Calculated properties

[hybrid DFT (HSE06)] LiSbO₃ (lithium antimonate) [Pnna]: cell volume V (Z = 4) = 216.0 Å³
[DFT (PBEsol)] Ba2CrTeO6 [Fm-3m] (remark: doubtful): cell volume V (40 atoms) = 540.5 Å³